Calculated properties

AuScO (space group P4/nmm) / PET-MAD, harmonic, at constant volume, on a structure that the potential relaxed and DFT didn't / harmonic heat capacity at 298 K by a learned potential: 64.2 J/(mol K)
PbBi6O4(PO4)4 (space group P-1) / a learned potential, harmonic, at constant volume, without any electrons' part, on a structure that the potential relaxed and DFT didn't / harmonic heat capacity at 298 K by a learned potential: 558 J/(mol K)
Ta5Si3N (space group P63/mcm) / a learned potential, harmonic, at constant volume, without any electrons' part, on a structure that the potential relaxed and DFT didn't / harmonic heat capacity at 298 K by a learned potential: 193.5 J/(mol K)
CoGe7 (space group P-3m1) / PET-MAD, harmonic, at constant volume, on a structure that the potential relaxed and DFT didn't / harmonic heat capacity at 298 K by a learned potential: 186.4 J/(mol K)